DFT results

Compound; Symmetry; Method; Result
Tl2UCl5F; Cm; HSE; theoretical minimum direct band gap 3.40 eV
BaCrUO6; C2; HSE; "theoretical minimum direct band gap 2.57 eV; theoretical E_gap with SO coupling 2.38 eV"
Na2CaPuSe4; P2/m; HSE; theoretical minimum direct band gap 1.49 eV
CaCdUF8; I-4m2; HSE; theoretical minimum direct band gap 3.47 eV